Simulation summary

1. orthorhombic distrontium silicide (010) covered by monoclinic yttrium orthosilicate (11-1): r2SCAN+rVV10 with HSE06 band edges valence offset (film less substrate) -5.08 eV, conduction offset (film less substrate) 0.68 eV
2. wurtzite-stannite Cu2HgSiS4(110) covered by cubic cadmium telluride (100): r2SCAN+rVV10 with HSE06 band edges valence offset (film less substrate) 0.27 eV, conduction offset (film less substrate) -0.08 eV
3. cubic potassium selenide (110) covered by tetragonal copper aluminum disulfide (110): r2SCAN+rVV10 with HSE06 band edges valence offset (film less substrate) 0.83 eV, conduction offset (film less substrate) 1.01 eV
4. I-42d CuInTe2(103) on I-42d AgInSe2(103): HSE06 (remark: not checked against measurements) valence offset (film less substrate) 0.73 eV, conduction offset (film less substrate) 0.67 eV
5. tetragonal silver gallium selenide (110) covered by tetragonal cadmium germanium arsenide (110): r2SCAN+rVV10 with HSE06 band edges (remark: not checked against measurements) valence offset (film less substrate) 0.66 eV, conduction offset (film less substrate) -0.27 eV
6. Ia-3 Gd2O3(110) on R3c LiTaO3(11-20): r2SCAN+rVV10 with HSE06 band edges (remark: 4f levels left out) valence offset (film less substrate) 0.44 eV, conduction offset (film less substrate) 0.59 eV
7. hexagonal tungsten diselenide (0001) covered by cubic cesium auride (110): r2SCAN+rVV10 with HSE06 band edges valence offset (film less substrate) 1.02 eV, conduction offset (film less substrate) 0.676 eV
8. P212121 GeF2(011) on P42/mnm NiF2(100): r2SCAN+rVV10 with HSE06 band edges valence offset (film less substrate) 1.58 eV, conduction offset (film less substrate) 0.735 eV
9. tetragonal AlInAs2(100) [zincblende (110)] covered by cubic barium sulfide (100): r2SCAN+rVV10 with HSE06 band edges valence offset (film less substrate) -1.36 eV, conduction offset (film less substrate) 0.311 eV
10. R-3m Bi2Te2Se(0001) on Pmn21 Ag3AsS4(010): r2SCAN+rVV10 with HSE06 band edges valence offset (film less substrate) 0.45 eV
11. chalcopyrite copper aluminum ditelluride (110) covered by rhombohedral KTbS2(10-14): r2SCAN+rVV10 with HSE06 band edges (remark: 4f levels left out) valence offset (film less substrate) -1.02 eV, conduction offset (film less substrate) 0.01 eV
12. cubic cadmium sulfide (110) covered by chalcopyrite copper aluminum ditelluride (110): HSE06 valence offset (film less substrate) 1.62 eV
13. tetragonal silver aluminum sulfide (101) covered by chalcopyrite magnesium germanium phosphide (101), lattice match 2: r2SCAN+rVV10 (remark: this method missed its lab check) valence offset (film less substrate) 0.19 eV, conduction offset (film less substrate) -0.65 eV
14. cubic indium phosphide (110) covered by orthorhombic perovskite potassium niobate (010): r2SCAN+rVV10 with HSE06 band edges valence offset (film less substrate) -3.32 eV, conduction offset (film less substrate) -1.41 eV
15. tetragonal AlInP2(001) [zincblende (100)] covered by tetragonal magnesium silicon arsenide (001), lattice match 3: r2SCAN+rVV10 with dielectric-dependent hybrid r2SCAN band edges (remark: not checked against measurements) valence offset (film less substrate) 0.36 eV, conduction offset (film less substrate) -0.04 eV
16. Pnma CaSnO3(100) on F-43m SiGe(110): r2SCAN+rVV10 with HSE06 band edges valence offset (film less substrate) -3.34 eV, conduction offset (film less substrate) -0.138 eV
17. Pnma Tl2BeF4(100) on R-3m GeSb2Te4(0001): r2SCAN+rVV10 with HSE06 band edges valence offset (film less substrate) -2.07 eV, conduction offset (film less substrate) 2.77 eV
18. ReO3-type uranium trioxide (100) covered by cubic strontium sulfide (100): r2SCAN+rVV10 with HSE06 band edges valence offset (film less substrate) 1.16 eV, conduction offset (film less substrate) 2.24 eV
19. Fd-3m Ge(100) on I-42d ZnSnP2(100), fit 2: r2SCAN+rVV10 with HSE06 band edges (remark: this method missed its lab check) valence offset (film less substrate) 0.84 eV, conduction offset (film less substrate) -0.21 eV
20. monoclinic arsenic telluride (001) covered by trigonal SrMg2Sb2(0001): r2SCAN+rVV10 with HSE06 band edges valence offset (film less substrate) 0.33 eV, conduction offset (film less substrate) 0.96 eV
21. F-43m ZnS(110) on Cm AlGa3N4(010) [wurtzite (11-20)], fit 2: r2SCAN+rVV10 with HSE06 band edges valence offset (film less substrate) 0.773 eV, conduction offset (film less substrate) 0.445 eV
22. cubic yttrium oxide (110) covered by cubic strontium titanate (110): r2SCAN+rVV10 with HSE06 band edges valence offset (film less substrate) 0.17 eV, conduction offset (film less substrate) -2.17 eV
23. rhombohedral CaSnF6(01-12) covered by tetragonal AlGaAs2(100) [zincblende (110)]: r2SCAN+rVV10 with HSE06 band edges valence offset (film less substrate) 6.61 eV, conduction offset (film less substrate) 0.39 eV
24. orthorhombic La3TaO7(100) covered by titanium dioxide (112) [I41/amd]: r2SCAN+rVV10 with HSE06 band edges valence offset (film less substrate) -2.82 eV, conduction offset (film less substrate) -4.15 eV